Li3Pd4In4 (space group P3m1) was studied in r2SCAN+rVV10, where its cell volume V equals 190.4 Å³ and its number of atoms in the cell equals 11.

Ag3In2 (space group Fddd) was studied in r²SCAN, where its cell volume V (40 atoms) equals 805.5 Å³ and its volume per atom equals 20.14 Å³.

Mg8O7(OH)2 (space group C2/m) was studied in r2SCAN+rVV10, where its cell volume V equals 335.5 Å³, its number of formula units Z equals 2 and its volume per atom equals 8.830 Å³.

Within r2SCAN+rVV10, ZnGaSnSb3 (space group Cc) is found to have a cell volume V of 723.8 Å³ and a number of atoms in the cell of 24.

Within SevenNet-0 (machine-learned potential), Li2NbAsO6 (space group R3) is found to have a cell volume V (hexagonal axes, 30 atoms) of 326.9 Å³ and a volume per atom of 10.90 Å³.

B2 AuZn (space group Pm-3m) was studied in r²SCAN, where its cell volume V equals 31.21 Å³ and its number of formula units Z equals 1.

Co2As2O7 (space group P3) was studied in r2SCAN+U, where its cell volume V (11 atoms) equals 154.2 Å³ and its volume per atom equals 14.02 Å³.

Within PBE+D3(BJ), SnPtS2Se2 (space group P3m1) is found to have a cell volume V (Z = 2) of 262.6 Å³.

NiGaCrO4 (space group P4122) was studied in r2SCAN+U, where its cell volume V (28 atoms) equals 283.1 Å³.

Within HSEsol, SrC6 (space group R-3m) is found to have a cell volume V (hexagonal axes, 21 atoms) of 232.3 Å³.

Within r²SCAN, Zn6Fe10S21 (space group P1) is found to have a cell volume V (Z = 2) of 1562 Å³ and a volume per atom of 21.11 Å³.

CaAuIn (space group Pnma) was studied in GGA-PBEsol, where its cell volume V (Z = 4) equals 279.8 Å³.